First-principles data

* NbRu6Al5 in Immm, orthorhombic: DFT (r2SCAN) superconducting temperature at other mu star (0.10) 0.00 K, superconducting temperature at other mu star (0.16) 0.00 K
* PtTe in R-3m, rhombohedral: PBEsol+SOC superconducting temperature at other mu star (0.10) 0.79 K, superconducting temperature at other mu star (0.16) 0.18 K
* LaIrGe3 in I4mm: DFT (r2SCAN) superconducting temperature at other mu star (0.10) 0.19 K, superconducting temperature at other mu star (0.16) 0.00 K
* Y2Ir2Cu in Immm, orthorhombic: PBEsol+SOC superconducting temperature at other mu star (0.10) 1.8 K, superconducting temperature at other mu star (0.16) 0.59 K
* C36 NbZn2 in P63/mmc, hexagonal: DFT (r2SCAN) superconducting temperature at other mu star (0.10) 0.00 K, superconducting temperature at other mu star (0.16) 0.00 K
* Hf4C3N in Pm-3m, cubic: DFT (r2SCAN) superconducting temperature at other mu star (0.10) 0.49 K, superconducting temperature at other mu star (0.16) 0.00 K
* ThPtGa in P-62m, hexagonal: PBEsol+SOC superconducting temperature at other mu star (0.10) 0.00 K, superconducting temperature at other mu star (0.16) 0.00 K
* Ni2HfSb in P63/mmc, hexagonal: PBEsol+SOC superconducting temperature at other mu star (0.10) 0.79 K, superconducting temperature at other mu star (0.16) 0.13 K
* ZrGeTe in P4/nmm, tetragonal: DFT (r2SCAN) superconducting temperature at other mu star (0.10) 0.00 K, superconducting temperature at other mu star (0.16) 0.00 K